Computed values

Task: estimate the DFT (PBEsol) result for orthorhombic B₂MoRe in Amm2, No. 38.
Answer: unit cell volume (Z = 2) 80.16 Å³ and volume per atom 10.02 Å³

Q: What does DFT (r2SCAN) give for orthorhombic C₂Hf in Cmmm, No. 65?
A: The conventional cell volume is 61.85 Å³ and the number of formula units Z is 2.

Q: What does PBEsol, at 300 K with vibrations, on the crystal relaxed again in that give for rhombohedral K₂Mg(CO₃)₂ (potassium magnesium carbonate) in R3̄m, No. 166?
A: The volume of the conventional unit cell (hexagonal axes) is 406.9 Å³ and the number of formula units Z is 3.

Task: estimate the r²SCANh result for SrGa2O4 in P63.
Answer: unit cell volume (Z = 8) 803.0 Å³

Q: What does DFT (r2SCAN) give for tetragonal NiPdRh₄ in P4/mmm, No. 123?
A: The volume of the unit cell is 81.18 Å³ and the number of formula units Z is 1.

Task: estimate the DFT (r2SCAN) result for cubic FeV in Pm3̄m, No. 221.
Answer: unit cell volume (Z = 1) 25.32 Å³

Task: estimate the r²SCAN+rVV10 result for triclinic CuI₅P in P1, No. 1.
Answer: cell volume V 989.2 Å³ and number of formula units Z 4

Task: estimate the MACE-MPA-0 (machine-learned potential) result for cubic Mg₃P₄Y₂ in P4̄3m, No. 215.
Answer: unit cell volume 237.7 Å³, number of formula units Z 1 and volume per atom 26.41 Å³

Task: estimate the DFT (PBE) result for cubic Al₃Mo in Pm3̄m, No. 221.
Answer: volume of the unit cell (4 atoms) 61.28 Å³

Q: What does DFT (PBE) give for YbTiWO6 in P4mm?
A: The unit cell volume is 118.0 Å³, the number of formula units Z is 1 and the volume per atom is 13.11 Å³.

Task: estimate the DFT (r2SCAN) result for tetragonal Cu₂SnY₂ in P4/mbm, No. 127.
Answer: unit cell volume 209.7 Å³ and number of atoms in the cell 10

Q: What does PET-OMAD-S (machine-learned potential) give for tetragonal O₄SiSn in I4̄, No. 82?
A: The cell volume V is 214.0 Å³, the number of formula units Z is 2 and the volume per atom is 17.83 Å³.

Task: estimate the OFR2 result for cubic SnTi₃ in Pm3̄m, No. 221.
Answer: unit cell volume (4 atoms) 70.44 Å³

Q: What does PBE+U give for orthorhombic CoCrNiO₄ in Imma, No. 74?
A: The unit cell volume is 284.8 Å³ and the number of atoms in the cell is 28.

Task: estimate the r²SCAN+rVV10 result for C12H8CuIN2 in P-1.
Answer: unit cell volume (Z = 2) 541.9 Å³

Task: estimate the rMS-RPBEl result for orthorhombic Ca₂IrN₂Rh in Pmmm, No. 47.
Answer: unit cell volume 101.6 Å³ and number of atoms in the cell 6